DFT results

formula; symmetry; theory; remark; result
Ti3Co3IrAl; C2221, orthorhombic; PBEsol; -; "unit cell volume 416.3 Å³; number of formula units Z 4"
Ga3B2NAs4; R3m, rhombohedral; HSE06; -; "unit cell volume (hexagonal axes) 498.9 Å³; number of atoms in the cell 30"
CrMoN2; P-3m1, trigonal; r2SCAN; doubtful; "unit cell volume 36.08 Å³; number of atoms in the cell 4"
BaSrIn4P4; P2/m; LDA; -; "unit cell volume 260.1 Å³; number of formula units Z 1"
FeTeSe; Pmn21, orthorhombic; PBEsol; -; unit cell volume (Z = 2) 108.7 Å³
rock-salt cadmium selenide; -; MACE-MPA-0 (machine-learned potential); -; unit cell volume (Z = 4) 189.3 Å³
In3AlGa2S2Se4; Cm; PBE+D3(BJ); -; "unit cell volume 618.3 Å³; number of formula units Z 2"
Y2V2CSi2; C2/m, monoclinic; PET-OMat-S (machine-learned potential); -; "unit cell volume 236.2 Å³; number of formula units Z 2"